Within DFT-r2SCAN, monoclinic Pt2CuS4 (space group P2/m) is found to have a magnetic moment of 0.00 μB/formula unit.

Cs2H6TeO6Cl2 (space group P21/c) was studied in DFT-r2SCAN, where its magnetic moment equals 0.00 μB/formula unit.

NaSbF6 (space group Ia-3) was studied in DFT-r2SCAN, where its magnetic moment equals 0.00 μB/formula unit.

Sc2FeC2 (space group C2/m) was studied in r2SCAN+rVV10 (remark: other calculations of this phase find no net moment), where its magnetic moment equals 1.59 μB/formula unit.

tetragonal AgMn3N (space group P-4m2) was studied in DFT-PBE, where its magnetic moment equals 0.00 μB/formula unit.

Within DFT-r2SCAN, monoclinic Fe2Cr2Bi2O9 (space group P2_1/c) is found to have a magnetic moment of 0.00 μB/formula unit.

CaO2 (space group P2/c) was studied in DFT-r2SCAN, where its magnetic moment equals 0.00 μB/formula unit.

trigonal BiLiS2 (space group P-3m1) was studied in r2SCAN+D4, where its magnetic moment equals 0.00 μB/formula unit.